First-principles data

LDA predicts that Ba6MgZnO8 (R32) has a unit cell volume (hexagonal axes, 48 atoms) of 856.2 Å³.